{"compound": "ErBi2O4I", "space_group": "P4/mmm", "method": "r2SCAN meta-GGA", "unit cell volume [Å³]": 146.2, "number of atoms in the cell": 8}
{"compound": "N3Ta2Ti", "space_group": "P-62c", "method": "DFT (PBEsol)", "cell volume V (Z = 2) [Å³]": 130.2}
{"compound": "Au4CSrTe", "space_group": "R3m", "method": "PET-MAD-S 1.6 (machine-learned potential)", "volume of the conventional unit cell (hexagonal axes) [Å³]": 455.5, "number of formula units Z": 3, "volume per atom [Å³]": 21.69}
{"compound": "BiInNi2", "space_group": "P4mm", "method": "DFT-LDA", "unit cell volume [Å³]": 67.14, "number of atoms in the cell": 4, "volume per atom [Å³]": 16.78}
{"compound": "BrI2K2Li", "space_group": "Immm", "method": "DFT (PBEsol)", "cell volume (12 atoms) [Å³]": 422.7}
{"compound": "GaHgZr2", "space_group": "P4/mmm", "method": "r2SCAN meta-GGA", "volume of the unit cell (4 atoms) [Å³]": 79.31}
{"compound": "MnPd2In", "space_group": "Fm-3m", "method": "TPSS", "volume of the conventional unit cell (16 atoms) [Å³]": 257.1, "volume per atom [Å³]": 16.07}
{"compound": "AgF6Ta", "space_group": "R-3", "method": "r2SCAN meta-GGA", "unit-cell volume (hexagonal axes) [Å³]": 388.6, "number of formula units Z": 3}
{"compound": "AlAs3Ga3P", "space_group": "R3m", "method": "HSE06 hybrid DFT", "conventional cell volume (hexagonal axes) [Å³]": 534.9, "number of formula units Z": 3}
{"compound": "AlGaNP", "space_group": "P3m1", "method": "DFT (PBEsol)", "unit cell volume [Å³]": 61.70, "number of formula units Z": 1}
{"compound": "PtZn", "space_group": "Pm-3m", "method": "DFT (PBEsol)", "unit cell volume (Z = 1) [Å³]": 27.90}
{"compound": "FeO", "space_group": "Ama2", "method": "r²SCAN+U", "unit cell volume (Z = 8) [Å³]": 189.4}
{"compound": "Fe2La4Mn2O11", "space_group": "P1", "method": "r2SCAN meta-GGA", "volume of the unit cell [Å³]": 241.7, "number of formula units Z": 1}
{"compound": "ordered Sc0.5In0.25Al0.25N", "space_group": "P3m1", "method": "HSE06 hybrid DFT", "unit cell volume (8 atoms) [Å³]": 108.6, "volume per atom [Å³]": 13.57}
{"compound": "As4Li2Mg2Sr3", "space_group": "P-3m1", "method": "r²SCAN+rVV10", "volume of the conventional unit cell [Å³]": 264.9, "number of formula units Z": 1}
{"compound": "HfMo2NbW2", "space_group": "Imm2", "method": "PET-MAD-S 1.6 (machine-learned potential)", "unit cell volume [Å³]": 210.8, "number of formula units Z": 2, "volume per atom [Å³]": 17.56}
{"compound": "CdMg2S2Se", "space_group": "Cmc21", "method": "r²SCAN+rVV10", "unit cell volume [Å³]": 584.9, "number of atoms in the cell": 24}
{"compound": "Hf2SnTe10V2", "space_group": "P-3m1", "method": "r²SCAN+rVV10", "conventional cell volume [Å³]": 439.0, "number of atoms in the cell": 15}
{"compound": "Ga2O7Rb2V2", "space_group": "Imm2", "method": "PBE+U", "unit cell volume (Z = 2) [Å³]": 560.8}
{"compound": "L12 Pt3Sc", "method": "DFT (PBE)", "cell volume V (4 atoms) [Å³]": 64.24}
{"compound": "Nb5Pt3", "space_group": "C2", "method": "DFT (PBE)", "conventional cell volume (Z = 4) [Å³]": 548.5, "volume per atom [Å³]": 17.14}
{"compound": "SeZn", "method": "r²SCAN+rVV10", "unit cell volume [Å³]": 179.4, "number of formula units Z": 4}
{"compound": "CuNb3", "space_group": "P4/nmm", "method": "r2SCAN meta-GGA", "unit cell volume [Å³]": 132.4, "number of formula units Z": 2, "volume per atom [Å³]": 16.55}
{"compound": "MoSc", "space_group": "P4/nmm", "method": "r2SCAN meta-GGA", "volume of the conventional unit cell (4 atoms) [Å³]": 78.20}
{"compound": "tetragonal BiBrO", "space_group": "P4/nmm", "method": "SevenNet-l3i5+D3(BJ) (machine-learned potential)", "unit cell volume [Å³]": 123.9, "number of atoms in the cell": 6}
{"compound": "Ge2PbSnTe6", "space_group": "P312", "method": "r²SCAN+rVV10", "unit-cell volume [Å³]": 333.8, "number of atoms in the cell": 10}
{"compound": "CsCl-type CsAu", "space_group": "Pm-3m", "method": "r2SCAN meta-GGA", "volume of the conventional unit cell (2 atoms) [Å³]": 78.02}
{"compound": "I2PtRa2", "space_group": "Pnma", "method": "r²SCAN+rVV10", "conventional cell volume [Å³]": 813.4, "number of atoms in the cell": 20}
{"compound": "Cs2InBr3Cl2", "space_group": "Cm", "method": "PBE0", "cell volume (16 atoms) [Å³]": 667.6}
{"compound": "rhombohedral MoS2", "method": "GFN1-xTB (tight binding)", "remark": "doubtful: it relaxed to a cell whose proportions differ from the given one's by over 8%", "unit cell volume (hexagonal axes) [Å³]": 160.2, "number of formula units Z": 3}
{"compound": "Pt(NH3)2(OH)2Cl2", "space_group": "P21/m", "method": "r²SCAN+rVV10", "unit cell volume [Å³]": 309.6, "number of formula units Z": 2}
{"compound": "Ruddlesden-Popper O4Sr2Zr", "method": "DFT-LDA", "unit cell volume (Z = 2) [Å³]": 207.6}